Mg-Ag-Zn compound MgAg2Zn (I-4m2) by r²SCAN → elastic constant C11 97.6 GPa, elastic constant C12 90.6 GPa, elastic constant C13 67.7 GPa, elastic constant C33 126 GPa, elastic constant C44 52.4 GPa, elastic constant C66 65.0 GPa
potassium magnesium iridium hydride (KMgIrH6) (P312) by r²SCAN → elastic constant C11 84.1 GPa, elastic constant C12 34.0 GPa, elastic constant C13 13.6 GPa, elastic constant C33 43.5 GPa, elastic constant C44 10.0 GPa, elastic constant C15 -4.6 GPa
Ca-Ni compound Ca2Ni7 (R-3m) by r²SCAN → elastic constant C11 193 GPa, elastic constant C12 85.9 GPa, elastic constant C13 78.6 GPa, elastic constant C33 233 GPa, elastic constant C44 59.3 GPa, elastic constant C14 7.2 GPa
BaSeS3 (P21/m) by r²SCAN+rVV10 → elastic constant C44 5.7 GPa, elastic constant C55 10.1 GPa, elastic constant C66 10.6 GPa, elastic constant C15 4.6 GPa, elastic constant C25 5.6 GPa, elastic constant C35 5.6 GPa
BiSb3Te6 (R3m) by r²SCAN+rVV10 → elastic constant C11 75.1 GPa, elastic constant C12 19.1 GPa, elastic constant C13 18.6 GPa, elastic constant C33 33.1 GPa, elastic constant C44 20.8 GPa, elastic constant C14 10.7 GPa
lanthanum ruthenium silicide (LaRu2Si) (Cmcm) by r²SCAN → elastic constant C44 42.9 GPa, elastic constant C55 77.1 GPa, elastic constant C66 32.9 GPa
Dy-Cu-Pb compound DyCuPb (P63mc) by r²SCAN → elastic constant C11 152 GPa, elastic constant C12 61.6 GPa, elastic constant C13 41.7 GPa, elastic constant C33 123 GPa, elastic constant C44 62.0 GPa
Al2Se2S (Imm2) by r²SCAN+rVV10 and r²SCAN → elastic constant C11 101 GPa, elastic constant C12 4.9 GPa, elastic constant C13 21.6 GPa, elastic constant C22 89.9 GPa, elastic constant C23 23.2 GPa, elastic constant C33 47.3 GPa
calcium silver silicide (Ca2AgSi2) (C2/m) by r²SCAN → elastic constant C46 8.1 GPa
LaAu2S4O16 (C2/m) by r²SCAN → elastic constant C44 28.8 GPa, elastic constant C55 22.6 GPa, elastic constant C66 20.9 GPa, elastic constant C15 14.9 GPa, elastic constant C25 15.2 GPa, elastic constant C35 17.3 GPa
C20H28CuN10O8 (P-1) by r²SCAN+rVV10 → elastic constant C24 4.1 GPa, elastic constant C25 0.5 GPa, elastic constant C26 1.1 GPa, elastic constant C34 -5.6 GPa, elastic constant C35 5.1 GPa, elastic constant C36 -0.5 GPa
C24H24O18Yb2 (P-1) by r²SCAN+rVV10 → elastic constant C11 34.5 GPa, elastic constant C12 22.0 GPa, elastic constant C13 31.6 GPa, elastic constant C22 28.6 GPa, elastic constant C23 26.3 GPa, elastic constant C33 106 GPa
BiCuW2O8 (P-1) by r²SCAN → elastic constant C45 -14.1 GPa, elastic constant C46 0.1 GPa, elastic constant C56 8.8 GPa
P3TeO9 (Cc) by r²SCAN → elastic constant C11 54.1 GPa, elastic constant C12 23.0 GPa, elastic constant C13 21.0 GPa, elastic constant C22 74.5 GPa, elastic constant C23 24.0 GPa, elastic constant C33 52.8 GPa
scandium titanium vanadium oxide (ScTi2VO6) (P1) by r²SCAN+U → elastic constant C44 88.3 GPa, elastic constant C55 90.4 GPa, elastic constant C66 70.8 GPa, elastic constant C14 8.5 GPa, elastic constant C15 8.1 GPa, elastic constant C16 -8.0 GPa
C6H8CoO4 (P2/c) by r²SCAN+rVV10 → elastic constant C11 42.8 GPa, elastic constant C12 17.6 GPa, elastic constant C13 20.0 GPa, elastic constant C22 35.2 GPa, elastic constant C23 7.0 GPa, elastic constant C33 31.4 GPa
C2H9N4O4P (Cc) by r²SCAN+rVV10 → elastic constant C11 49.2 GPa, elastic constant C12 11.6 GPa, elastic constant C13 16.3 GPa, elastic constant C22 25.0 GPa, elastic constant C23 11.9 GPa, elastic constant C33 26.3 GPa
Sc-Ru-Ag-In compound ScRuAgIn (F-43m) by r²SCAN → elastic constant C11 137 GPa, elastic constant C12 127 GPa, elastic constant C44 64.3 GPa
yttrium gold aluminum germanide (YAuAl4Ge2) (R-3m) by r²SCAN → elastic constant C11 174 GPa, elastic constant C12 63.8 GPa, elastic constant C13 47.0 GPa, elastic constant C33 164 GPa, elastic constant C44 53.8 GPa, elastic constant C14 11.6 GPa
InSbP4O14 (Pna21) by r²SCAN → elastic constant C11 131 GPa, elastic constant C12 21.2 GPa, elastic constant C13 22.2 GPa, elastic constant C22 167 GPa, elastic constant C23 22.2 GPa, elastic constant C33 146 GPa
Mn3Ga4 (C2/m) by r²SCAN → elastic constant C11 156 GPa, elastic constant C12 45.8 GPa, elastic constant C13 45.9 GPa, elastic constant C22 147 GPa, elastic constant C23 49.0 GPa, elastic constant C33 134 GPa
Nb-V-W compound Nb3V2W3 (Immm) by r²SCAN → elastic constant C11 376 GPa, elastic constant C12 148 GPa, elastic constant C13 156 GPa, elastic constant C22 345 GPa, elastic constant C23 180 GPa, elastic constant C33 338 GPa
Zr2ON2 (P1) by r²SCAN → elastic constant C11 346 GPa, elastic constant C12 140 GPa, elastic constant C13 144 GPa, elastic constant C22 346 GPa, elastic constant C23 148 GPa, elastic constant C33 349 GPa
bismuth copper scandium sulfide (Bi2CuScS5) (Cmc21) by r²SCAN → elastic constant C44 26.6 GPa, elastic constant C55 24.8 GPa, elastic constant C66 15.3 GPa
strontium ruthenium boride (SrRu2B2) (I4/mmm) by r²SCAN → elastic constant C11 263 GPa, elastic constant C12 105 GPa, elastic constant C13 34.6 GPa, elastic constant C33 132 GPa, elastic constant C44 18.3 GPa, elastic constant C66 104 GPa
Ag2CoPdF6 (P-1) by r²SCAN+U → elastic constant C24 -6.2 GPa, elastic constant C25 -14.4 GPa, elastic constant C26 2.2 GPa, elastic constant C34 -9.3 GPa, elastic constant C35 -2.8 GPa, elastic constant C36 11.6 GPa
magnesium iridium oxide (MgIrO4) (P21/c) by r²SCAN → elastic constant C46 -44.7 GPa
AlOCl (Pmmn) by r²SCAN+rVV10 → elastic constant C11 223 GPa, elastic constant C12 74.6 GPa, elastic constant C13 9.9 GPa, elastic constant C22 226 GPa, elastic constant C23 11.5 GPa, elastic constant C33 37.3 GPa
C8H5F (P21) by r²SCAN+rVV10 → elastic constant C44 5.8 GPa, elastic constant C55 4.0 GPa, elastic constant C66 4.4 GPa, elastic constant C15 2.1 GPa, elastic constant C25 -0.5 GPa, elastic constant C35 -0.9 GPa
Sr-Zn-In-Ga compound SrZnInGa2 (Imm2) by r²SCAN → elastic constant C44 37.5 GPa, elastic constant C55 37.1 GPa, elastic constant C66 36.0 GPa
manganese chromium sulfide (Mn2CrS6) (C2/m) by r²SCAN+rVV10 → elastic constant C46 18.4 GPa
yttrium silver sulfide (Y5AgS8) (I-4) by r²SCAN → elastic constant C16 -14.9 GPa